First-principles data

I₂SiSr₃ (Immm, orthorhombic)
functional: r2SCAN+rVV10
calculated EP at the smallest direct gap: 0.28 eV
calculated blueshift of the optical absorption onset from the electronic band gap: 0.29 eV

In₃LaRh₃ (I4/mmm, tetragonal)
functional: DFT-r2SCAN
volume: 20 Å³/atom

Ba₃CO₅ (I4/mcm, tetragonal)
functional: DFT-r2SCAN
density ρ: 6.03 g/cm³
E_compound − E_competing phases: 57 meV/atom
atomization energy per atom: 5.63 eV/atom

AsCoZr (R3m, rhombohedral)
functional: DFT-r2SCAN
volume: 16 Å³/atom

BrClCsF (Cm, monoclinic)
functional: DFT-HSE06
calculated min. direct gap: 4.35 eV

EuGaHSn (P3m1, trigonal)
functional: DFT-r2SCAN
absolute value of the relative volume change upon uptake of its hydrogen: 3.7 %

Cu₂ILa₂ (R3̄m, rhombohedral)
functional: DFT-PBE
formation energy: -0.6 eV/atom

MnSb₂Sc (P3̄m1, trigonal)
functional: DFT-r2SCAN
density ρ: 6.00 g/cm³
E_compound − E_competing phases: 49 meV/atom
atomization energy per atom: 3.72 eV/atom
DOS(EF): 0.47 per eV per atom

AlLuO₃ (R3c, rhombohedral)
functional: at 0 K, r2SCAN
largest linear electro-optic coefficient at constant strain: 3.86 pm/V
maximum clamped electro-optic figure of merit n³r: 28.1 pm/V
max. n³r^S/ε (ε parallel to the field): 1.03 pm/V

NaSnSi (P4/nmm)
functional: PET-MAD-S 1.6 (machine-learned potential)
formation energy: 0.1 eV/atom

AgCdF3 (R3c)
functional: DFT-r2SCAN
volume: 15 Å³/atom

Cd2O(OH)2 (P-3m1)
functional: a fit to the RPA's screening (on r2SCAN's bands)
screening wavenumber: 1.37 Å⁻¹